First-principles data

At the revPBE0 level, Hg4Zn2S3Se3 (P3m1) (ε_biax = -1.5% in the (0001) plane) shows a calculated band gap of 1.1 eV.
At the HSE03 level, a 2D slab of silver(II) triflate (P-1) (2L) shows a calculated band gap of 0.0 eV.
According to HSE06, LiBiSiS4 (P4/nbm) has a calculated band gap of 1.9 eV.
At the HSE06 level, the (001) TaCo2B4 surface (Immm) (d_slab = 18.5 Å) shows a calculated band gap of 0.0 eV.
According to r2SCAN50, C16H4Cl4N4 (P-1) has a calculated band gap of 4.4 eV.
According to HSE06, La2AsP (R-3m) has a calculated band gap of 0.0 eV.
At the r2SCAN+rVV10 level, RbSr10PbSb9 (Iba2) shows a calculated band gap of 0.5 eV.
At the HSE06 level, half-Heusler TiPtGe (F-43m) shows a calculated band gap of 1.6 eV.
According to HSE06, MFM-300(V(IV)) (C16H6O10V2) has a calculated band gap of 2.1 eV.
According to HSE06, Gd2O2IBr (P4mm) has a calculated band gap of 4.5 eV.
At the TASK level, Ga2AlBN4 (P-42m) shows a calculated band gap of 4.1 eV.
At the PBEsol level, the (101) Ti5GeSb2 surface (I4/mcm) (d_slab = 9.2 Å) shows a calculated band gap of 0.0 eV.
At the r2SCAN+U level, Ni9Rh2O12 (C2/m) shows a calculated band gap of 1.9 eV.
According to HSE06, ZnPd(NH3)4(C2O4)2·4H2O (I222) has a calculated band gap of 5.1 eV.
According to PBEsol, NaAu3ZrTe4 (P-42m) (ε_biax = -2.4% in the (100) plane) has a calculated band gap of 0.7 eV.
According to r2SCAN, RbLiBr2 (Immm) (at 3 GPa) has a calculated band gap of 5.1 eV.